| crystal | symmetry | theory | result |
|---|---|---|---|
| ZnGeP2 | P-4m2, No. 115 | r²SCAN+rVV10 | volume of the conventional unit cell (4 atoms) 78.80 Å³ |
| ZnCN2 | I-42d, No. 122 | PET-OMAD-S (machine-learned potential) | volume of the conventional unit cell (Z = 8) 415.3 Å³ |
| LuBiCl6 | P21/m | r²SCAN+D4 | volume of the conventional unit cell 397.6 Å³; number of formula units Z 2; volume per atom 24.85 Å³ |
| ZrTi2O5 | Cmc21, No. 36 | r²SCAN+U | volume of the conventional unit cell (32 atoms) 411.8 Å³ |
| Rb2Sn2Po7 | P4/mbm, No. 127 | r²SCAN+rVV10 | volume of the conventional unit cell (22 atoms) 935.2 Å³; volume per atom 42.51 Å³ |
| Ti3CrMn4 | P4/mmm | r2SCAN meta-GGA | volume of the conventional unit cell (8 atoms) 110.3 Å³ |
| half-Heusler LiCaP | - | r2SCAN meta-GGA | volume of the conventional unit cell 273.4 Å³; number of formula units Z 4 |
| Au3Cu | P4/mmm, No. 123 | GGA-PBEsol | volume of the conventional unit cell (Z = 1) 62.42 Å³ |
| Cu23ZnAs7PoS32 | Cm, No. 8 | HSE06 hybrid DFT | volume of the conventional unit cell (Z = 2) 2410 Å³; volume per atom 18.83 Å³ |
| In5GaSb6 | Cm, No. 8 | GGA-PBEsol | volume of the conventional unit cell (Z = 2) 806.7 Å³ |
| CaNiS2 | Cmcm, No. 63 | HSEsol | volume of the conventional unit cell (Z = 4) 311.5 Å³ |
| HfTiI8 | C2 | MACE-MPA-0+D3(BJ) (machine-learned potential) | volume of the conventional unit cell 769.6 Å³; number of formula units Z 2 |
| TiCu3P2 | P21/m | r²SCAN+rVV10 | volume of the conventional unit cell (12 atoms) 158.9 Å³ |
| La3DyNi4 | P3m1, No. 156 | r2SCAN meta-GGA | volume of the conventional unit cell 201.3 Å³; number of formula units Z 1 |
| C15 CaPd2 | Fd-3m, No. 227 | r²SCAN+rVV10 | volume of the conventional unit cell 447.5 Å³; number of atoms in the cell 24; volume per atom 18.65 Å³ |
| Sc3CoC4 | Immm | GGA-PBEsol | volume of the conventional unit cell (Z = 2) 173.1 Å³ |
| Sr2CrRuO6 | R-3, No. 148 | HSE06 hybrid DFT | volume of the conventional unit cell (hexagonal axes, 30 atoms) 350.1 Å³ |
| Ca2NiCoSi4O12 | C2 | r²SCAN+U | volume of the conventional unit cell (40 atoms) 441.2 Å³; volume per atom 11.03 Å³ |
| InBiS2 | P3m1 | rev-vdW-DF2 | volume of the conventional unit cell 146.5 Å³; number of atoms in the cell 4; volume per atom 36.62 Å³ |
| In4NSbAs2 | Pm | HSE06 hybrid DFT | volume of the conventional unit cell (Z = 1) 207.9 Å³; volume per atom 25.99 Å³ |
| BaSnN | P42/mmc | r2SCAN meta-GGA | volume of the conventional unit cell 148.8 Å³; number of atoms in the cell 6 |
| Sm2Au2Hg | P4/mbm, No. 127 | r²SCAN+rVV10 | volume of the conventional unit cell 238.1 Å³; number of atoms in the cell 10 |
| Ti2GaB6 | R-3m, No. 166 | WC | volume of the conventional unit cell (hexagonal axes, 27 atoms) 233.8 Å³ |
| GeSb3AsTe4 | Cm, No. 8 | r²SCAN+D4 | volume of the conventional unit cell (Z = 2) 542.5 Å³ |